{"compound": "TiRhCoGe", "space_group": "R3m", "system": "-0.8% biaxial strain in the (0001) plane", "method": "GGA-PBEsol", "strain along the (0001) plane normal [%]": 0.720}